Computed values

Calculations on AlSr2BaO4F [#140] (600 K) with r²SCAN yield a phononic part of the thermal conductivity of 1.8 W m-1 K-1, a κ_lat without phonon-isotope scattering of 1.8 W m-1 K-1, a lattice thermal conductivity at a crystallite size of 100 nm of 1.6 W m-1 K-1, a lattice thermal diffusivity (D_lat) of 0.70 mm²/s, an isochoric volumetric heat capacity of 2.64 MJ/(m³ K) and a heat-capacity-weighted phonon–phonon linewidth in per cent of frequency of 4.8.
Calculations on zinc sulfide [#156] (600 K) with r²SCAN yield a phononic part of the thermal conductivity of 12 W m-1 K-1, a κ_lat without phonon-isotope scattering of 13 W m-1 K-1, a lattice thermal conductivity at a crystallite size of 100 nm of 5.7 W m-1 K-1, a lattice thermal diffusivity (D_lat) of 6.0 mm²/s, an isochoric volumetric heat capacity of 2.06 MJ/(m³ K) and a heat-capacity-weighted phonon–phonon linewidth in per cent of frequency of 4.1.
Calculations on Sn4Ni3 [#12] (600 K) with r²SCAN (remark: metallic, and in good metals electrons carry most of the heat; by r2SCAN, their part is 56 W/(m K) at 300 K; the lattice part leaves out scattering by electrons, so may be too high) yield a κ_L along a of 1.9 W m-1 K-1, a lattice thermal conductivity along [010] of 2.1 W m-1 K-1 and a lattice thermal conductivity along the c axis of 2.1 W m-1 K-1.
With r²SCAN, we obtain for TmTaO4 [P2/c] (at 300 K) a κ_L along a of 7.0 W m-1 K-1, a lattice thermal conductivity along [010] of 4.0 W m-1 K-1 and a lattice thermal conductivity along the c axis of 6.9 W m-1 K-1.
With r²SCAN, we obtain for samarium hydroxide sulfate [#14] (300 K) a κ_L along a of 3.0 W m-1 K-1, a lattice thermal conductivity along [010] of 2.1 W m-1 K-1 and a lattice thermal conductivity along the c axis of 2.3 W m-1 K-1.
With r²SCAN, we obtain for Li2BeSiO4 [C2221] (at 300 K) a κ_L along a of 13 W m-1 K-1, a lattice thermal conductivity along [010] of 14 W m-1 K-1 and a lattice thermal conductivity along the c axis of 19 W m-1 K-1.
With r²SCAN, we obtain for IrMgSr3O6 [#167] (300 K) a κ_L along a of 3.4 W m-1 K-1, a lattice thermal conductivity along [010] of 3.4 W m-1 K-1 and a lattice thermal conductivity along the c axis of 4.8 W m-1 K-1.
With r²SCAN, we obtain for CdPbSrO2Br2 [#8] (300 K) a phononic part of the thermal conductivity of 1.3 W m-1 K-1, a κ_lat without phonon-isotope scattering of 1.3 W m-1 K-1, a lattice thermal conductivity at a crystallite size of 100 nm of 1.1 W m-1 K-1, a lattice thermal diffusivity (D_lat) of 0.80 mm²/s, an isochoric volumetric heat capacity of 1.63 MJ/(m³ K) and a heat-capacity-weighted phonon–phonon linewidth in per cent of frequency of 3.1.
Calculations on Al2GaP3 [#9] (600 K) with r²SCAN yield a phononic part of the thermal conductivity of 17 W m-1 K-1, a κ_lat without phonon-isotope scattering of 17 W m-1 K-1, a lattice thermal conductivity at a crystallite size of 100 nm of 7.3 W m-1 K-1, a lattice thermal diffusivity (D_lat) of 8.6 mm²/s, an isochoric volumetric heat capacity of 1.93 MJ/(m³ K) and a heat-capacity-weighted phonon–phonon linewidth in per cent of frequency of 0.97.
With r²SCAN, we obtain for Al9Ir2 [#14] (300 K) (remark: metallic, and in good metals electrons carry most of the heat; the lattice part leaves out scattering by electrons, so may be too high) a κ_L along a of 2.3 W m-1 K-1, a lattice thermal conductivity along [010] of 2.0 W m-1 K-1 and a lattice thermal conductivity along the c axis of 2.2 W m-1 K-1.
With r²SCAN, we obtain for scandium aluminate [#148] (300 K) a phononic part of the thermal conductivity of 15 W m-1 K-1, a κ_lat without phonon-isotope scattering of 15 W m-1 K-1, a lattice thermal conductivity at a crystallite size of 100 nm of 9.7 W m-1 K-1, a lattice thermal diffusivity (D_lat) of 5.3 mm²/s, an isochoric volumetric heat capacity of 2.93 MJ/(m³ K) and a heat-capacity-weighted phonon–phonon linewidth in per cent of frequency of 1.3.
With r2SCAN+U, we obtain for Sr6ScCrB6O18 [#148] (300 K) a κ_L along a of 2.4 W m-1 K-1, a lattice thermal conductivity along [010] of 2.4 W m-1 K-1 and a lattice thermal conductivity along the c axis of 3.3 W m-1 K-1.
With r2SCAN+rVV10, we obtain for PtCdCl6 [#163] (300 K) a κ_L along a of 1.8 W m-1 K-1, a lattice thermal conductivity along [010] of 1.8 W m-1 K-1 and a lattice thermal conductivity along the c axis of 0.63 W m-1 K-1.
With r²SCAN, we obtain for RhBiO3 [#161] (300 K) a κ_L along a of 9.7 W m-1 K-1, a lattice thermal conductivity along [010] of 9.7 W m-1 K-1 and a lattice thermal conductivity along the c axis of 10 W m-1 K-1.
Calculations on Na3ScB2O6 [#14] (300 K) with r²SCAN yield a κ_L along a of 1.9 W m-1 K-1 and a lattice thermal conductivity along [010] of 1.9 W m-1 K-1.
Calculations on IrAuS2 [#194] (600 K) with r²SCAN yield a phononic part of the thermal conductivity of 18 W m-1 K-1, a κ_lat without phonon-isotope scattering of 18 W m-1 K-1, a lattice thermal conductivity at a crystallite size of 100 nm of 9.6 W m-1 K-1, a lattice thermal diffusivity (D_lat) of 8.5 mm²/s, an isochoric volumetric heat capacity of 2.08 MJ/(m³ K) and a heat-capacity-weighted phonon–phonon linewidth in per cent of frequency of 0.92.
With r2SCAN+rVV10, we obtain for MgCaBaSb2 [#36] (600 K) a phononic part of the thermal conductivity of 1.1 W m-1 K-1, a κ_lat without phonon-isotope scattering of 1.1 W m-1 K-1, a lattice thermal conductivity at a crystallite size of 100 nm of 0.87 W m-1 K-1, a lattice thermal diffusivity (D_lat) of 0.86 mm²/s, an isochoric volumetric heat capacity of 1.24 MJ/(m³ K) and a heat-capacity-weighted phonon–phonon linewidth in per cent of frequency of 3.3.